Sr$_{2}$RhIrN$_{2}$ (Pmmm); r²SCAN; real dielectric function ε$_{1}$(633 nm): -2.1; optical dielectric constant (imaginary part, 633 nm): 4.2
β-quartz-type AlPO$_{4}$, electrons in the conduction band; r2SCAN with spin–orbit coupling; maximum PF/τ at room temperature: 3.0 ×10¹⁰ W/(m K² s); maximum PF/τ at 900 K: 17 ×10¹⁰ W/(m K² s)
CrRu2Ir6 (C2/m), +1.6% biaxial strain in the (001) plane; r²SCAN; d$_{max}$ from Ru to its first coordination shell: 2.750 Å; strain perpendicular to the (001) plane: -0.934 %
V$_{4}$NiGa (Cmmm), (100) facet, 7.8-Å-thick slab; PBEsol; specific surface energy: 2.5 J m-2
C$_{10}$H$_{10}$Br$_{2}$N$_{2}$ (P$\bar{1}$), at a pressure of 4 GPa; HSE06+D3(BJ); effective mass of electrons: 1.66 m₀
FeBr3 (P1); r2SCAN+U+rVV10; formation energy relative to the convex hull: 85 meV/atom; calculated density: 3.85 g/cm^3 [experiment: FeBr3 (hexagonal, R-3): density = 4.5 g/cm³]
In$_{2}$HfTeO$_{8}$ (Cmmm); r²SCAN; volume: 13 A^3/atom
CaMg$_{2}$Pd (Cmcm); r²SCAN; CIELAB lightness: 88; color coordinate a*: -1; CIE 1976 b* coordinate: 13; colour coordinate C* (CIELAB): 13
Y3Co2Pd (P4/mmm); r²SCAN; ρλ along the worst axis: 20.4 ×10⁻¹⁶ Ω m²; spin polarisation of the current: 65 %
ScHf$_{2}$Rh$_{4}$Zn (R$\bar{3}$m); r²SCAN; avg. Bader vol. (Sc): 9.5 Å3; avg. Bader vol. (Hf): 12.8 Å3; avg. Bader vol. (Rh): 20.1 Å3; avg. Bader vol. (Zn): 12.6 Å3
DyOs2Si2 (I4/mmm), neutral Os vacancy, Os-rich; r²SCAN; defect formation energy (no ionic relaxation): 2.06 eV; net magnetic moment change without the 4f contribution: 0.0 μ_B
Li$_{2}$CaGeO$_{4}$ (I$\bar{4}$2m), Ge-on-Li antisite, optimal growth conditions for forming the defect; r2SCAN with HSE06 band edges; defect formation energy at the valence band maximum (q = +3): -6.18 eV; defect formation energy at the valence band maximum (q = +2): -3.48 eV; defect formation energy at the valence band maximum (q = +1): -0.76 eV; defect formation energy at the valence band maximum (q = 0): 4.18 eV; defect formation energy at the valence band maximum (q = -1): 9.28 eV; defect formation energy at the valence band maximum (q = -2): 14.40 eV